First-principles data

At the r2SCAN level, Ni-alloyed CuAl (Ni site fraction 3/10 on the Cu sublattice) shows a volume change on forming from the elements of -1.59 %, a heat of formation of -0.369 eV/atom and an energy above competing phases of 0.019 eV/atom.
At the r2SCAN level, Ni₃Ga₄ with 11 of 24 Ni atoms replaced by Ag and 16 of 32 Ga atoms by Zn (remark: it fails the test of stability) shows a volume change on forming from the elements of -4.91 %, a heat of formation of -0.169 eV/atom and an energy above competing phases of 0.083 eV/atom.
At the r2SCAN level, Ni3Sn2 with Ag on 4 of 12 Ni sites and Zn on 1 of 8 Sn sites (remark: it fails the test of stability) shows a volume change on forming from the elements of -8.62 %, a heat of formation of -0.129 eV/atom and an energy above competing phases of 0.088 eV/atom.
According to r2SCAN, Cu₆Sn₅ with 6 of 12 Cu atoms replaced by Ag and 2 of 10 Sn atoms by Al (remark: it fails the test of stability) has a volume change on forming from the elements of -0.880 %, a heat of formation of -0.0108 eV/atom and an energy above competing phases of 0.069 eV/atom.
According to r2SCAN, Ni₃Sn₂ with 6 of 12 Ni atoms replaced by Cu and 4 of 8 Sn atoms by Zn (remark: it fails the test of stability) has a volume change on forming from the elements of -4.60 %, a heat of formation of -0.115 eV/atom and an energy above competing phases of 0.067 eV/atom.
According to r2SCAN, Pd₅Al has a volume change on forming from the elements of -3.07 %, a heat of formation of -274.2 kJ/mol, an energy above competing phases of -31.8 kJ/mol, a Young's modulus of 149 GPa, a bulk modulus of 177 GPa and a shear modulus of 55 GPa.
According to r2SCAN, Co-alloyed Cu₂Al₃ (Co site fraction 4/8 on the Cu sublattice) has a volume change on forming from the elements of -0.699 %, a heat of formation of -0.383 eV/atom and an energy above competing phases of -0.022 eV/atom.
According to r2SCAN, Ag₃Sn with 4 of 18 Ag atoms replaced by Pt and 2 of 6 Sn atoms by Ga (remark: it fails the test of stability) has a volume change on forming from the elements of -6.04 %, a heat of formation of -0.139 eV/atom and an energy above competing phases of 0.11 eV/atom.
At the r2SCAN level, AuGa shows a volume change on forming from the elements of -3.50 %, a heat of formation of -42.14 kJ/mol, an energy above competing phases of -7.26 kJ/mol, a Young's modulus of 80.900 GPa, a bulk modulus of 102.2 GPa and a shear modulus of 29.6 GPa.
According to r2SCAN, NiZn has a volume change on forming from the elements of -7.31 %, a heat of formation of -49.0 kJ/mol and an energy above competing phases of -30 kJ/mol.
At the r2SCAN level, Cu₃Sn with 6 of 30 Cu atoms replaced by Pd and 2 of 10 Sn atoms by In shows a volume change on forming from the elements of -9.62 %, a heat of formation of -0.130 eV/atom and an energy above competing phases of 0.061 eV/atom.
At the r2SCAN level, Ag-alloyed Au₉In₄ (Ag site fraction 7/36 on the Au sublattice) shows a volume change on forming from the elements of -6.29 %, a heat of formation of -0.1698 eV/atom and an energy above competing phases of -0.0007 eV/atom.